When Oᵢ in beta-gallium oxide (C2/m) is calculated with HSE06 (remark: shallow levels aren't counted), the highest stable charge state is 1 e and the lower limit of the stable charge-state range is -2 e.
When MgV₂O₄ (C2/c) is calculated with r2SCAN+U, the B/G is 2.53, the compressional wave velocity is 8.17 km/s, the transverse sound velocity is 4.16 km/s, the average sound velocity is 4.66 km/s, the T_Debye is 631 K and the minimum lattice thermal conductivity κ_min is 1.9 W/mK.
When P_As (next to 2 Al and 2 B) in AlBAs₂ (P-4m2) (sublattice concentration 1/16) is calculated with r2SCAN, the calculated largest Eg near the Fermi energy is 0.758 eV and the calculated gap between the highest occupied and lowest unoccupied levels is 0.758 eV.
When Ca₂BN₂H (Pnma) is calculated with r2SCAN, the occupation n_2p per B atom is 1.5, the band center ε_2p − E_VBM of occupied B states is -3.19 eV, the occupation n_2p per N atom is 4.5, the band center ε_2p − E_VBM of occupied N states is -2.33 eV, the occupation n_1s per H atom is 1.6 and the band center ε_1s − E_VBM of occupied H states is -1.88 eV.